r2SCAN gives YRh6Ge3Si (P-6m2) an electronic DOS at the Fermi energy of 0.35 per eV per atom. r²SCAN+rVV10 gives BiInSe2 (R-3m) an electronic DOS at the Fermi energy of 0.027 per eV per atom. r2SCAN predicts that Ac2Al3Si (Pmm2) has an electronic DOS at the Fermi energy of 0.38 per eV per atom. r2SCAN gives LaFeAl3 (Pm-3m) an electronic DOS at the Fermi energy of 0.24 per eV per atom. r²SCAN+rVV10 gives Au4GaBi5 (C2/m) an electronic DOS at the Fermi energy of 0.40 per eV per atom. r²SCAN+rVV10 gives PrTe2Se (Cmcm) an electronic DOS at the Fermi energy of 0.16 per eV per atom. r2SCAN predicts that Pd6Cu5Au (Cmmm) has an electronic DOS at the Fermi energy of 0.55 per eV per atom. r2SCAN predicts that Ti2Pt3Si4 (Cmce) has an electronic DOS at the Fermi energy of 0.44 per eV per atom. r²SCAN+U predicts that LaCu3Ni4O12 (Im-3) has an electronic DOS at the Fermi energy of 0.18 per eV per atom. r2SCAN predicts that MgFe6Al6 (Immm) has an electronic DOS at the Fermi energy of 0.31 per eV per atom. r2SCAN predicts that Sc6CN2 (C2/m) has an electronic DOS at the Fermi energy of 0.54 per eV per atom. r2SCAN gives HfCu4Be (R3m) an electronic DOS at the Fermi energy of 0.068 per eV per atom. r2SCAN gives Ag6Au2Ga (C2/m) an electronic DOS at the Fermi energy of 0.27 per eV per atom. r2SCAN predicts that CrNi6Rh (P-6m2) has an electronic DOS at the Fermi energy of 1.05 per eV per atom. r²SCAN+rVV10 gives FeVSe4 (Cm) an electronic DOS at the Fermi energy of 0.28 per eV per atom. r2SCAN gives Ca4Ga3Si (Pmm2) an electronic DOS at the Fermi energy of 0.54 per eV per atom. r2SCAN gives La6CoAu2N (P21/c) an electronic DOS at the Fermi energy of 0.92 per eV per atom. r2SCAN gives Zr2ZnSb3 (P-4m2) an electronic DOS at the Fermi energy of 0.47 per eV per atom. r2SCAN predicts that CaTiRh (P4/nmm) has an electronic DOS at the Fermi energy of 1.20 per eV per atom. r2SCAN predicts that Ni2Ir (C2/m) has an electronic DOS at the Fermi energy of 1.16 per eV per atom. r2SCAN gives La6C2NF3 (C2/m) an electronic DOS at the Fermi energy of 0.36 per eV per atom. r2SCAN predicts that Yb-124 (Ba2YbCu4O8) has an electronic DOS at the Fermi energy of 0.16 per eV per atom. r2SCAN gives Sr2Ag3Sn6 (P-62m) an electronic DOS at the Fermi energy of 0.36 per eV per atom. r2SCAN predicts that BiSc4Te2Se (P2/m) has an electronic DOS at the Fermi energy of 0.57 per eV per atom.